Computed values

We ran r2SCAN+U shifted to the HSE06 gap on AcFePuO6 (P312) and found that its calculated onset above band gap is 0.03 eV, its onset of direct absorption at 10 per μm is 3.40 eV, its direct absorption at 589 nm is 0.00 per μm and its efficiency of an ideal solar cell 0.5 μm thick by direct absorption is 7.6 %.

When Fe2TlCl8 (C2/m) is calculated with r2SCAN+U+rVV10 shifted to the HSE06 gap, the calculated onset above band gap is 0.05 eV, the onset of direct absorption at 10 per μm is 2.07 eV and the efficiency of an ideal solar cell 0.5 μm thick by direct absorption is 21.1 %.

We ran r2SCAN shifted to the HSE06 gap on MnCu2GeSe4 (I-42m) and found that its calculated onset above band gap is 0.02 eV, its onset of direct absorption at 10 per μm is 1.80 eV, its direct absorption at 589 nm is 16 per μm and its efficiency of an ideal solar cell 0.5 μm thick by direct absorption is 32.4 %.

When MnAg2GeS4 (I-4) is calculated with r2SCAN shifted to the HSE06 gap, the calculated onset above band gap is 0.03 eV, the onset of direct absorption at 10 per μm is 2.87 eV, the direct absorption at 589 nm is 0.00 per μm and the efficiency of an ideal solar cell 0.5 μm thick by direct absorption is 15.2 %.

When SrIn2PaCl8 (Pmmm) is calculated with r2SCAN+rVV10 shifted to the HSE06 gap, the calculated onset above band gap is 0.64 eV, the onset of direct absorption at 10 per μm is 4.01 eV, the direct absorption at 589 nm is 0.00 per μm and the efficiency of an ideal solar cell 0.5 μm thick by direct absorption is 2.2 %.

When Pb3As2Te2S4 (R-3m) is calculated with r2SCAN shifted to the HSE06 gap + SOC, the calculated onset above band gap is 0.20 eV, the onset of direct absorption at 10 per μm is 1.27 eV, the direct absorption at 589 nm is 58 per μm and the efficiency of an ideal solar cell 0.5 μm thick by direct absorption is 11.0 %.

We ran r2SCAN+rVV10 shifted to the HSE06 gap on SnNpK2Se4 (P2/m) and found that its calculated onset above band gap is 0.12 eV, its direct absorption at 589 nm is 5.8 per μm and its efficiency of an ideal solar cell 0.5 μm thick by direct absorption is 27.7 %.